First-principles data

Formula	Space group	Functional	Result
tetragonal YSc₄Mg₅	P4/mmm	r2SCAN meta-GGA	energy above the hull (EAH) 7 meV atom⁻¹; cohesive energy Ec 2.93 eV per atom; electronic density of states at the Fermi level N(EF) 0.90 per eV per atom; unrenormalised electronic heat capacity coefficient 21.3 mJ/(mol K²); ρ_calc 2.68 g/cc
HfRh4Zn2In	P4/mmm	r2SCAN meta-GGA	energy above the hull (EAH) 0.0 meV atom⁻¹; cohesive energy Ec 4.91 eV per atom; electronic density of states at the Fermi level N(EF) 0.18 per eV per atom; unrenormalised electronic heat capacity coefficient 3.44 mJ/(mol K²); ρ_calc 11.58 g/cc; formation energy E_f calculated with spin–orbit coupling (SOC) -0.729 eV per atom
cubic Ba₂CaOsO₆	Fm3̄m	r2SCAN meta-GGA	energy above the hull (EAH) 0.0 meV atom⁻¹; cohesive energy Ec 5.67 eV per atom; electronic density of states at the Fermi level N(EF) 0.52 per eV per atom; unrenormalised electronic heat capacity coefficient 12.2 mJ/(mol K²); ρ_calc 6.82 g/cc; formation energy E_f calculated with spin–orbit coupling (SOC) -2.537 eV per atom
tetragonal LaIrIn₅	P4/mmm	r2SCAN meta-GGA	energy above the hull (EAH) 0.0 meV atom⁻¹; cohesive energy Ec 3.83 eV per atom; electronic density of states at the Fermi level N(EF) 0.33 per eV per atom; unrenormalised electronic heat capacity coefficient 5.39 mJ/(mol K²); ρ_calc 8.87 g/cc; formation energy E_f calculated with spin–orbit coupling (SOC) -0.532 eV per atom